Simulation summary

[r²SCAN+rVV10] orthorhombic LiSrCuI4 (Pnma): total spin moment per formula unit = 0.00 μB
[DFT-r2SCAN] Li2CrNbV2O8 (C2/c) (remark: the magnetic order is undecided): total spin moment per formula unit = 0.00 μB
[r²SCAN+rVV10] orthorhombic NiFeO2F (Pnma): total spin moment per formula unit = 3.0 μB
[r²SCAN+rVV10] rhombohedral LiHfZrRh2CuSn2 (R3m): total spin moment per formula unit = 0.00 μB
[optB86b-vdW] CuSbSe (Pmn21): total spin moment per formula unit = 0.00 μB
[DFT-r2SCAN] trigonal LiLuMg18Se16S4 (P3m1): total spin moment per formula unit = 0.00 μB
[DFT-r2SCAN] rhombohedral TiGe3O6 (R3): total spin moment per formula unit = 0.00 μB
[DFT-r2SCAN] 3R-silver indium oxide: total spin moment per formula unit = 0.00 μB